{"compound": "Sr2CuO2Cl2", "space_group": "No. 139", "method": "r2SCAN+U", "spin magnetic moment μ_S on the copper atom [μ_B]": 0.58, "expt.": "ordered moment 0.34 μB (K2NiF4 type, single crystal, for Cu, 10 K, neutron diffraction)"}